First-principles data

monoclinic cesium copper magnesium fluoride CsCuMgF6 [Cm, No. 8] by r²SCAN+U => net magnetic moment per formula unit 0.00 μB
FeI2 [P-3m1] by r²SCAN+rVV10 (remark: not the ground state) => total magnetic moment 4.00 μB per formula unit
Ru15GeB24 [P3m1] by r2SCAN => total magnetic moment per formula unit 0.00 μB
rhombohedral SnSi4Te4Se [R3m, No. 160] by vdW-DF-cx => net moment per formula unit 0.00 μB
NiAs-type MnSe by r2SCAN => total spin moment 0.00 μB/formula unit
trigonal titanium molybdenum tantalum oxide TiMoTaO6 [P-31c, No. 163] by r2SCAN (remark: other calculations of this phase find no net moment) => magnetic moment per formula unit 3.00 μB
rhombohedral SrZrB2S6 [R-3, No. 148] by r2SCAN => net magnetic moment 0.00 μB/formula unit
Hf2MoTiO8 [Pmm2] by WC (remark: another spin order may be lower) => total spin moment per formula unit 1.95 μB
rhombohedral nickel chromium tin oxide NiCr2SnO6 [R3, No. 146] by TASK (remark: another spin order may be lower) => magnetic moment 4.0 μB/formula unit
orthorhombic intermetallic CoIrAg14 [Cmmm, No. 65] by HSE06 (remark: another spin order may be lower) => total magnetic moment 2.10 μB/formula unit
orthorhombic praseodymium rhodium boride Pr2RhB10 [Pbam, No. 55] by r2SCAN (remark: 4f moments left out) => net magnetic moment 0.00 μB/formula unit
beta-SrCN2 by HSE06 => net magnetic moment 0.00 μB per formula unit
Ba2ScIrO6 [Fm-3m] by PBE => magnetic moment per formula unit 2.0 μB
tetragonal lanthanum aluminum nitride La4AlN3 [I4mm, No. 107] by r2SCAN => net moment per formula unit 0.00 μB
monoclinic InSbTe4 [P2/m, No. 10] by r²SCAN+rVV10 => net magnetic moment per formula unit 0.00 μB
orthorhombic intermetallic CoNiCu [Imm2, No. 44] by GAM (remark: another spin order may be lower) => magnetic moment 2.46 μB/formula unit
Fe3GeTe2 [P63/mmc] by rVV10 => total magnetic moment 6.39 μB per formula unit
tetragonal intermetallic RhPtNi2 [I-4m2, No. 119] by TASK => net moment 3.11 μB per formula unit
tetragonal intermetallic TiAu2 [I4/mmm, No. 139] by r²SCAN+SOC => total magnetic moment per formula unit 0.49 μB
rhombohedral sodium bismuth iron oxide Na4BiFe3O8 [R-3m, No. 166] by r2SCAN (remark: another spin order may be lower) => net magnetic moment 4.99 μB per formula unit
tetragonal intermetallic Ni5PdCu2 [I4/mmm, No. 139] by HSE06 (remark: another spin order may be lower) => magnetic moment 4.53 μB per formula unit
tetragonal vanadium silicide V3Si [P42/n, No. 86] by r2SCAN => total magnetic moment per formula unit 0.00 μB
hexagonal tantalum manganese germanide TaMnGe [P-62m, No. 189] by r2SCAN (remark: the magnetic order is undecided) => net moment per formula unit 0.00 μB
monoclinic K2InH2(BH4) [P21/c, No. 14] by r²SCANh => net moment per formula unit 0.00 μB
orthorhombic rhodium aluminum silicide RhAlSi [Pnma, No. 62] by r2SCAN => net moment 0.00 μB/formula unit
orthorhombic bismuth iron aluminum oxide Bi2FeAlO6 [Amm2, No. 38] by PBEsol (remark: not the ground state) => net magnetic moment per formula unit 3.64 μB
rhombohedral cadmium vanadium chloride Cd2VCl6 [R-3, No. 148] by r²SCAN+U+rVV10 => magnetic moment 0.00 μB per formula unit
PbFCl-type EuOCl by r²SCANh => magnetic moment per formula unit 6.0 μB
monoclinic magnesium zinc oxide Mg3ZnO4 [Cm, No. 8] by HSE06 => net magnetic moment 0.00 μB per formula unit
tetragonal intermetallic Cr6Pt [I4/mmm, No. 139] by r2SCAN => total spin moment 0.00 μB per formula unit
Nb4VRu [P4/mmm] by r2SCAN => magnetic moment 0.00 μB/formula unit
cubic perovskite SrNiO3 by AM05+U (remark: doubtful) => total magnetic moment per formula unit 0.00 μB